Computed values

1. SrPd<sub>2</sub>P<sub>4</sub> (Fddd), neutral vacancy on the palladium sublattice (VPd), at the Pd-rich extreme: r²SCAN defect formation energy 1.39 eV
2. beta-TeO<sub>3</sub>, +1.5% uniaxial strain parallel to [0001]: r²SCAN (remark: without LO-TO splitting) highest Γ-point phonon frequency 849 cm^-1
3. MgHfPd<sub>2</sub> (Fm-3m): BLYP elastic modulus C<sub>44</sub> 44.01 GPa, Poisson's ratio ν<sub>H</sub> in the Hill approximation 0.358, polycrystalline longitudinal sound velocity 4.228 km s⁻¹, transverse sound velocity v<sub>t</sub> of the polycrystalline aggregate 1.986 km s⁻¹, θ<sub>D</sub> from elastic constants 253.8 K
4. Zr<sub>3</sub>Ti<sub>2</sub>TaN<sub>6</sub>(010) slab (C2/m), 4.7 Å thin film: PBEsol D(E) averaged from about 0.2 eV below to about 0.2 eV above E<sub>F</sub> 0.554 states/eV per atom
5. BaSn2O3 (C2/c): PET-OMat-S (machine-learned potential) lowest optical phonon frequency at Γ (imaginary shown as negative) 27.02 cm^-1
6. Sr<sub>2</sub>Pt<sub>2</sub>Ga<sub>3</sub>Sn (Cm): r²SCAN single-crystal elastic constant C44 56.8 GPa, single-crystal elastic constant C55 28.0 GPa, single-crystal elastic constant C66 21.9 GPa, single-crystal elastic constant C15 5.2 GPa, single-crystal elastic constant C25 0.8 GPa, single-crystal elastic constant C35 1.1 GPa
7. CaGa<sub>2</sub>As<sub>2</sub> (R-3m), selenium at the arsenic position (SeAs): r²SCAN with HSE06 band edges (+1/0) level relative to the valence band maximum 0.39 eV, (+1/0) level's depth below the conduction band minimum 0.01 eV
8. ordered Zr<sub>0.5</sub>Ti<sub>0.5</sub>Si (Amm2): r²SCAN+SOC formation energy per atom -0.85 eV per atom
9. Sc<sub>5</sub>SbSe<sub>4</sub> (Immm): r²SCAN single-crystal elastic constant C11 139 GPa, single-crystal elastic constant C12 26.9 GPa, single-crystal elastic constant C13 81.8 GPa, single-crystal elastic constant C22 196 GPa, single-crystal elastic constant C23 27.0 GPa, single-crystal elastic constant C33 140 GPa
10. β-YF<sub>3</sub>: r²SCAN electron Fröhlich parameter α<sub>e</sub> 8.71, average energy of the polar longitudinal-optic modes 56 meV
11. HfNb3O6 (R-3), electrons: r²SCAN + SOC (remark: The undoped crystal's own electrons and holes change the coefficient by 10 μV/K or more up to 10¹⁸ per cm³ at 900 K, and the second set's often at heavier doping and lower temperature too. Those values hang on the gap, and on giving electrons and holes the same relaxation time. r2SCAN usually makes a gap too narrow. HSE06 gives these bands a gap of 2.00 eV; The electrons are so heavy that they may hop rather than move in bands, which the calculation assumes) Seebeck coefficient S at T = 300 K and doping concentration 1e+18 cm⁻³ -745 uV/K, Seebeck coefficient S at T = 300 K and doping concentration 1e+19 cm⁻³ -547 uV/K, Seebeck coefficient S at T = 300 K and doping concentration 1e+20 cm⁻³ -348 uV/K, Seebeck coefficient S at T = 300 K and doping concentration 1e+21 cm⁻³ -145 uV/K
12. Na<sub>2</sub>Ba<sub>2</sub>UO<sub>2</sub>S<sub>4</sub> (P-1), nitrogen at the oxygen position (NO): r²SCAN with HSE06 band edges (remark: further charges may be stable) zero-phonon energy for electron capture at a centre of charge 0 1.69 eV, Franck-Condon shift d<sub>FC</sub> for capture of an electron by a center of charge 0 0.52 eV, ⟨ħω⟩ (e⁻ capture, initial q = 0) 29 meV, lower limit on the Huang–Rhys factor for electron capture by a center of charge 0 18.1, classical barrier for electron capture by multiphonon emission at a center of charge 0 0.66 eV, luminescence peak if a centre of charge 0 captures an electron radiatively 1.17 eV